DFT results

Formula, Symmetry, Functional, Spectral position of the reflectivity minimum [nm], Reflectivity at the dip [%]
rhombohedral BaIrPd2In4, No. 166, r2SCAN, 460, 32